Computed values

Within HSE06 + spin-orbit coupling, electrons as charge carriers in Li4Sr3Ge2N6 [C2/m] is found to have a Seebeck coefficient at 900 K and a carrier concentration of 1e+18 cm⁻³ of -621 μV K⁻¹, a Seebeck coefficient at 900 K and a carrier concentration of 1e+19 cm⁻³ of -425 μV K⁻¹, a Seebeck coefficient at 900 K and a carrier concentration of 1e+20 cm⁻³ of -248 μV K⁻¹ and a Seebeck coefficient at 900 K and a carrier concentration of 1e+21 cm⁻³ of -99 μV K⁻¹.
Within HSE, electrons in SmMgIn [P-62m] is found to have a Seebeck coefficient at 900 K and a carrier concentration of 1e+18 cm⁻³ of -21 μV K⁻¹, a Seebeck coefficient at 900 K and a carrier concentration of 1e+19 cm⁻³ of -21 μV K⁻¹, a Seebeck coefficient at 900 K and a carrier concentration of 1e+20 cm⁻³ of -24 μV K⁻¹ and a Seebeck coefficient at 900 K and a carrier concentration of 1e+21 cm⁻³ of -40 μV K⁻¹.
Holes in ordered W0.5Mo0.5Se1.5S0.5 [P-6m2] was studied in HSE06 + spin-orbit coupling, where its Seebeck coefficient at 900 K and a carrier concentration of 1e+18 cm⁻³ equals 334 μV K⁻¹, its Seebeck coefficient at 900 K and a carrier concentration of 1e+19 cm⁻³ equals 369 μV K⁻¹, its Seebeck coefficient at 900 K and a carrier concentration of 1e+20 cm⁻³ equals 200 μV K⁻¹ and its Seebeck coefficient at 900 K and a carrier concentration of 1e+21 cm⁻³ equals 97 μV K⁻¹.
Within HSE06 + spin-orbit coupling, electrons in Ag2CdSiTe2Se2 [C2] is found to have a Seebeck coefficient at 900 K and a carrier concentration of 1e+18 cm⁻³ of -390 μV K⁻¹, a Seebeck coefficient at 900 K and a carrier concentration of 1e+19 cm⁻³ of -206 μV K⁻¹ and a Seebeck coefficient at 900 K and a carrier concentration of 1e+20 cm⁻³ of -103 μV K⁻¹.
Holes in lithium hexahydroaluminate [R-3] was studied in r2SCAN + spin-orbit coupling, where its Seebeck coefficient at 900 K and a carrier concentration of 1e+18 cm⁻³ equals 791 μV K⁻¹, its Seebeck coefficient at 900 K and a carrier concentration of 1e+19 cm⁻³ equals 592 μV K⁻¹, its Seebeck coefficient at 900 K and a carrier concentration of 1e+20 cm⁻³ equals 394 μV K⁻¹ and its Seebeck coefficient at 900 K and a carrier concentration of 1e+21 cm⁻³ equals 200 μV K⁻¹.
Holes in monoclinic soda ash was studied in r2SCAN + spin-orbit coupling, where its Seebeck coefficient at 900 K and a carrier concentration of 1e+18 cm⁻³ equals 814 μV K⁻¹, its Seebeck coefficient at 900 K and a carrier concentration of 1e+19 cm⁻³ equals 616 μV K⁻¹, its Seebeck coefficient at 900 K and a carrier concentration of 1e+20 cm⁻³ equals 418 μV K⁻¹ and its Seebeck coefficient at 900 K and a carrier concentration of 1e+21 cm⁻³ equals 222 μV K⁻¹.
Holes in cadmium telluride [P6422] was studied in r2SCAN + spin-orbit coupling (remark: The undoped crystal's own electrons and holes change the coefficient by 10 μV/K or more up to 10¹⁹ per cm³ at 900 K, and the second set's often at heavier doping and lower temperature too. Those values hang on the gap, and on giving electrons and holes the same relaxation time. r2SCAN usually makes a gap too narrow. HSE06 gives these bands a gap of 0.81 eV), where its Seebeck coefficient at 900 K and a carrier concentration of 1e+18 cm⁻³ equals 142 μV K⁻¹, its Seebeck coefficient at 900 K and a carrier concentration of 1e+19 cm⁻³ equals 399 μV K⁻¹, its Seebeck coefficient at 900 K and a carrier concentration of 1e+20 cm⁻³ equals 217 μV K⁻¹ and its Seebeck coefficient at 900 K and a carrier concentration of 1e+21 cm⁻³ equals 71 μV K⁻¹.
Within r2SCAN + spin-orbit coupling, holes in LaRhTeO6 [P-31c] (remark: The holes are so heavy that they may hop rather than move in bands, which the calculation assumes) is found to have a Seebeck coefficient at 900 K and a carrier concentration of 1e+18 cm⁻³ of 892 μV K⁻¹, a Seebeck coefficient at 900 K and a carrier concentration of 1e+19 cm⁻³ of 693 μV K⁻¹, a Seebeck coefficient at 900 K and a carrier concentration of 1e+20 cm⁻³ of 495 μV K⁻¹ and a Seebeck coefficient at 900 K and a carrier concentration of 1e+21 cm⁻³ of 296 μV K⁻¹.
Electrons in SrMg2CrN4 [Pmn21] was studied in HSE06 + spin-orbit coupling, where its Seebeck coefficient at 900 K and a carrier concentration of 1e+18 cm⁻³ equals -837 μV K⁻¹, its Seebeck coefficient at 900 K and a carrier concentration of 1e+19 cm⁻³ equals -638 μV K⁻¹, its Seebeck coefficient at 900 K and a carrier concentration of 1e+20 cm⁻³ equals -440 μV K⁻¹ and its Seebeck coefficient at 900 K and a carrier concentration of 1e+21 cm⁻³ equals -243 μV K⁻¹.